Calculated properties

- MgGa$_{2}$GeN$_{4}$ (space group I$\bar{4}$2m), point defect Zn$_{\mathrm{Ga}}$: r2SCAN with HSE06 band edges (remark: further charges may be stable) unpaired electrons (charge 0) 1, unpaired electrons (charge -1) 0.00
- C18H16O5S (space group P-1): r2SCAN+rVV10 electrons per atom (filled shells, S 3p) 2.7, band centre from the valence band top (filled shells, S 3p) -4.48 eV
- Bi$_{4}$Te$_{2}$S (space group R$\bar{3}$m): Meep, on r2SCAN+D4 wire-grid extinction ratio at 248 nm 16.5 dB, wire-grid transmittance at 248 nm 47 %
- intermetallic PtTi (space group R$\bar{3}$m): r2SCAN density of states within about 0.4 eV of the Fermi level 1.171 states/eV per atom, energy relative to the P213 structure 256.3 meV/atom
- AgAsTeO$_{6}$ (space group P$\bar{3}$1c), point defect Fe$_{\mathrm{Te}}$: r2SCAN with HSE06 band edges (remark: further charges may be stable) transition level above valence band (0/-1) 0.09 eV, transition level below conduction band (0/-1) 2.02 eV
- potassium tin sulfide (K$_{2}$Sn$_{2}$S$_{3}$) (space group I2$_{1}$3): HSE06 computed least direct gap 1.61 eV
- Sr2FeScO5 (space group Cmc21): r2SCAN+U energy of formation -3.0 eV/atom
- Mo$_{4}$Al$_{2}$CN (space group P$\bar{3}$1m): PET-OMat-S (machine-learned potential) shear modulus (Hill average) 60.29 GPa, Young's modulus (Hill average) 165.0 GPa, elastic constant C11 257.5 GPa, elastic constant C12 197.5 GPa, elastic constant C13 159.1 GPa, elastic constant C33 337.7 GPa
- intermetallic KMg$_{3}$In$_{2}$ (space group Immm): r2SCAN volume 28 Å³/atom
- rubidium magnesium plutonium selenide (Rb$_{2}$MgPu$_{2}$Se$_{6}$) (space group C2/m): r2SCAN+rVV10 magnetisation 0.27 T
- zinc beryllium vanadium oxide (ZnBe$_{2}$V$_{2}$O$_{8}$) (space group P$\bar{3}$): r2SCAN energy of formation -2.5 eV/atom
- Mn$_{2}$Fe(CN)$_{6}$ (space group P$\bar{3}$1m): r2SCAN electrons per atom (filled shells, Mn 3d) 5.2, band centre from the valence band top (filled shells, Mn 3d) -2.00 eV, electrons per atom (filled shells, Fe 3d) 6.8, band centre from the valence band top (filled shells, Fe 3d) -2.19 eV, electrons per atom (filled shells, C 2p) 2.4, band centre from the valence band top (filled shells, C 2p) -4.48 eV
- Hf2Ge (space group P-62m), neutral Hf vacancy (11-fold site), 27-atom cell: r2SCAN density of states within about 0.4 eV of the Fermi level 0.616 states/eV per atom
- GdCo2Si2 (space group P4/mmm), on the lattice of GdIr2Si2: PBEsol+DMFT (remark: 4f levels left out) computed band gap 0.0 eV
- anatase TiO2 (space group I41/amd), +3% shear strain between [001] and [100]: r2SCAN+D3(BJ)-ATM (remark: doubtful: the differences between the cells may be largely numerical noise or rounding) lowest optical phonon at the zone centre (negative if imaginary) 141.4 cm⁻¹
- scheelite-type NaLaW$_{2}$O$_{8}$ (space group I$\bar{4}$): r2SCAN distance to the next valence band 0.00 eV